{"compound": "elemental silicon-I", "system": "Zn at a substitutional site", "method": "r²SCAN with HSE06 band edges", "remark": "further charges may be stable", "number of unpaired electrons in the -1 charge state": 1, "number of unpaired electrons in the -2 charge state": 0.00}
{"compound": "tetragonal Al₂MgN₄Si", "space_group": "No. 121", "method": "r²SCAN", "formation energy from the elements [eV/atom]": -1.5}
{"compound": "rhombohedral AsCaSeY", "space_group": "No. 160", "method": "r²SCAN+rVV10", "modulus of rigidity (G) [GPa]": 45.1, "Young's modulus (Y) [GPa]": 109, "lateral contraction ratio ν": 0.22, "volumetric mass density [g/cc]": 4.63, "bulk modulus B [GPa]": 64.0, "universal anisotropic index": 0.29}
{"compound": "amorphous Ta₂O₅-ZrO₂ (molar ratio 42.9:57.1)", "method": "r²SCAN with HSE06's shift", "remark": "a learned potential made the glass", "calculated Tauc gap [eV]": 4.759, "real part of the refractive index at 633 nm": 2.128}
{"compound": "monoclinic AsNiO₆Zn₂", "space_group": "No. 15", "method": "r²SCAN+U", "modulus of rigidity (G) [GPa]": 61.8, "Young's modulus (Y) [GPa]": 166, "lateral contraction ratio ν": 0.34, "volumetric mass density [g/cc]": 5.83, "bulk modulus B [GPa]": 173, "universal anisotropic index": 1.8}
{"compound": "trigonal HgIInTe", "space_group": "No. 156", "system": "-1.6% biaxial strain in the (0001) plane", "method": "LDA", "conduction-band effective mass [m₀]": 0.10}
{"compound": "tetragonal NiO₆ScTe", "space_group": "No. 102", "method": "r²SCAN+U", "magnitude of e²qQ/h at the Sc site [MHz]": 15.8, "highest NQR transition frequency for Sc [MHz]": 3.38, "electric field gradient (EFG) Vzz at tellurium nuclei [×10²¹ V/m²]": 7.25, "EFG asymmetry parameter η at the Te site": 0.71}
{"compound": "rhombohedral Mg₄S₃Te", "space_group": "No. 160", "method": "GGA-PBEsol", "min. optical phonon freq. at Γ (imag. as negative) [cm^-1]": 35.86}
{"compound": "tetragonal Cd₃HgTe₄", "space_group": "No. 115", "system": "Tm incorporated on the Hg sublattice, in the growth that favours it most", "method": "r²SCAN+rVV10 with HSE06 band edges", "formation energy for EF in the middle of the band gap [eV]": 0.89}
{"compound": "tetragonal Ir₅MgV₄", "space_group": "No. 123", "method": "r²SCAN", "density of states at the Fermi level with spin-orbit coupling [per eV per atom]": 0.70, "cohesive energy including spin-orbit coupling [eV/atom]": 5.76}
{"compound": "orthorhombic silicon diarsenide", "method": "r²SCAN+rVV10", "vibrational Helmholtz free energy at 50 K [meV/atom]": 41, "vibrational Helmholtz free energy at 100 K [meV/atom]": 38, "vibrational Helmholtz free energy at 200 K [meV/atom]": 22, "vibrational Helmholtz free energy at 298 K [meV/atom]": -4, "vibrational Helmholtz free energy at 600 K [meV/atom]": -125, "vibrational Helmholtz free energy at 1000 K [meV/atom]": -342}
{"compound": "monoclinic Bi₃SbTe₆", "space_group": "No. 8", "method": "HSE06+D3(BJ)", "calculated E_gap [eV]": 0.9}
{"compound": "tetragonal Ba₃O₆Sc₂", "space_group": "No. 139", "method": "r²SCAN", "formation energy from the elements [eV/atom]": -3.3}
{"compound": "cubic Ir₃V", "space_group": "No. 221", "system": "As incorporated on the Ir sublattice, 16.7% As", "method": "MVS", "average DOS within approximately ±0.4 eV of the Fermi level [states/eV per atom]": 0.712, "spin polarization near the Fermi level [%]": 55.79, "cell spin magnetic moment [Bohr magnetons]": 2.128, "largest atomic spin magnetic moment [Bohr magnetons]": 1.158}
{"compound": "rhombohedral BaO₆SrVW", "space_group": "No. 148", "system": "transition: Néel", "method": "HSE06 fit to orders", "HSE06 Weiss constant from a fit to ordered spin states [K]": -890}
{"compound": "zinc-blende GaAs", "space_group": "F-43m", "system": "Be on Ga's site next to S on As's site", "method": "r²SCAN", "ΔE relative to the closest pair (lowest found, q = 0, d = 4.7 Å) [eV]": 0.19}
{"compound": "Rh2CrSi", "space_group": "I4/mmm", "method": "r²SCAN", "electric field gradient (EFG) Vzz at rhodium nuclei [×10²¹ V/m²]": 2.32, "EFG asymmetry parameter η at the Rh site": 0.00, "electric field gradient (EFG) Vzz at chromium nuclei [×10²¹ V/m²]": -0.25, "EFG asymmetry parameter η at the Cr site": 0.00, "magnitude of e²qQ/h at the Cr site [MHz]": 0.896, "highest NQR transition frequency for Cr [MHz]": 0.448}
{"compound": "As2TeSe2", "space_group": "R-3m", "method": "r²SCAN+rVV10", "energy above the ground-state hull [meV/atom]": 72, "cohesive energy [eV/atom]": 2.83, "volumetric mass density [g/cc]": 5.87, "formation energy E_f calculated with spin–orbit coupling (SOC) [eV/atom]": -0.018}
{"compound": "orthorhombic hafnium dioxide", "space_group": "No. 29", "system": "complex of Sc incorporated on the Hf sublattice and Al incorporated on the Hf sublattice", "method": "HSE", "remark": "the host may rearrange around Al_Hf–Sc_Hf(0)", "net spin magnetic moment ms at defect charge 0 [Bohr magnetons]": 0}
{"compound": "UCoSn", "space_group": "P-62m", "method": "r²SCAN", "volume-normalised absorption cross-section of a small spherical particle in water over 400–700 nm [μm²/μm³]": 12, "volume-normalised absorption cross-section of a small spherical particle in water over 700–1350 nm [μm²/μm³]": 3.4}
{"compound": "trigonal AgLaO₈S₂", "space_group": "No. 164", "method": "r²SCAN", "elastic modulus c11 [GPa]": 89.5, "elastic modulus c12 [GPa]": 58.7, "elastic modulus c13 [GPa]": 45.5, "elastic modulus c33 [GPa]": 92.1, "elastic modulus c44 [GPa]": 5.3, "elastic modulus c14 [GPa]": -2.7}
{"compound": "monoclinic AlCrGa₂Se₆", "space_group": "No. 15", "method": "r²SCAN", "energy above the ground-state hull [meV/atom]": 79, "cohesive energy [eV/atom]": 3.54, "volumetric mass density [g/cc]": 5.16}
{"compound": "In2PAs", "space_group": "P-6m2", "method": "HSEsol", "calculated E_gap [eV]": 0.0}
{"compound": "Si3BP5", "space_group": "C222", "method": "r²SCAN+rVV10", "calculated E_gap [eV]": 0.0}
{"compound": "rhombohedral MoRh₉V₂", "space_group": "No. 160", "method": "r²SCAN", "ε2^inter(3 eV)": 27, "ε2^inter(5 eV)": 6.9}
{"compound": "orthorhombic AlC₂Ta₄", "space_group": "No. 63", "method": "Eliashberg theory (on r²SCAN's linear response, with PBEsol's spin-orbit correction)", "linear specific heat coefficient γel (r2SCAN, incl. any SOC correction) [mJ/(mol K²)]": 7.37, "r2SCAN superconducting critical temperature from the anisotropic Eliashberg equations with any spin–orbit coupling (SOC) correction applied [K]": 0.4, "electron-phonon coupling strength": 0.40, "superconducting transition temperature from isotropic Eliashberg theory [K]": 0.3, "clean-limit London penetration depth (r2SCAN, with any spin-orbit correction) [nm]": 75, "ξ0 (clean limit, r2SCAN + any SOC correction) [nm]": 1145}
{"compound": "monoclinic As₄HfNiPd₃Zr₂", "space_group": "No. 6", "method": "r²SCAN", "Hf 5d contribution to N(EF) in states per eV per Hf atom": 0.14, "Zr 4d contribution to N(EF) in states per eV per Zr atom": 0.26, "Ni 3d contribution to N(EF) in states per eV per Ni atom": 0.17, "Pd 4d contribution to N(EF) in states per eV per Pd atom": 0.067, "As 4s contribution to N(EF) in states per eV per As atom": 0.005, "As 4p contribution to N(EF) in states per eV per As atom": 0.067}
{"compound": "orthorhombic Fe₈Mn₆Si₆TiV₃", "space_group": "No. 47", "method": "r²SCAN", "maximum local moment m_max [Bohr magnetons]": 2.73, "spontaneous magnetization [T]": 0.00, "abs((N_↑ − N_↓)/(N_↑ + N_↓)) at EF [%]": 0.00, "ferromagnetic stabilization energy relative to the lowest competing magnetic order [meV per magnetic atom]": -4}
{"compound": "MgPd2Zn2Ga2", "space_group": "R-3m", "method": "r²SCAN", "Pd 4d contribution to N(EF) in states per eV per Pd atom": 0.12, "Zn 3d contribution to N(EF) in states per eV per Zn atom": 0.007, "Ga 4s contribution to N(EF) in states per eV per Ga atom": 0.075, "Ga 4p contribution to N(EF) in states per eV per Ga atom": 0.39}
{"compound": "monoclinic PtTe₅", "space_group": "No. 12", "method": "HSE", "calculated E_gap [eV]": 0.0}
{"compound": "PtSnF6", "space_group": "C2/m", "method": "r²SCAN+rVV10", "electric field gradient (EFG) Vzz at tin nuclei [×10²¹ V/m²]": -22.1, "EFG asymmetry parameter η at the Sn site": 0.06}
{"compound": "monoclinic barium ditelluride", "space_group": "No. 15", "method": "r²SCAN+rVV10", "modulus of rigidity (G) [GPa]": 11.3, "Young's modulus (Y) [GPa]": 29.8, "lateral contraction ratio ν": 0.32, "volumetric mass density [g/cc]": 5.38, "bulk modulus B [GPa]": 26.7, "universal anisotropic index": 2.2}